Cu2Ru in Fm-3m by PET-OMat-S (machine-learned potential) → unit cell volume 187.6 Å³, number of atoms in the cell 12
GeSiC2 in R3m by PET-OMAD-S (machine-learned potential) → unit cell volume (hexagonal axes) 133.2 Å³, number of formula units Z 3, volume per atom 11.10 Å³
AlB5N6 in P31m by PBE → unit cell volume 79.69 Å³, number of atoms in the cell 12
CuLiNaRbTe2 in P4mm by HSE06+D3 → unit cell volume 298.6 Å³, number of atoms in the cell 12
Cr3NiMgO8 in P21 by PBE+U → unit cell volume (Z = 2) 278.5 Å³
SnInAgMg in P3m1 by r2SCAN → unit cell volume (4 atoms) 97.92 Å³
HfNiBi2O6 in Pc by r2SCAN+U+rVV10 → unit cell volume (Z = 2) 264.4 Å³
RuPb31Se32 in Fmm2 by r2SCAN+rVV10 → unit cell volume 7319 Å³, number of atoms in the cell 256
Zn2Si2Bi3Sb in C2 by r2SCAN50+SOC → unit cell volume 459.2 Å³, number of atoms in the cell 16
Ga2InB2As5 in R3m by PET-OMat-S (machine-learned potential) → unit cell volume (hexagonal axes, Z = 3) 621.9 Å³, volume per atom 20.73 Å³
PbAlLa in I41md by PET-OMat-S (machine-learned potential) → unit cell volume (Z = 4) 341.3 Å³
Hf4N5 in I4/m by r2SCAN → unit cell volume 225.9 Å³, number of atoms in the cell 18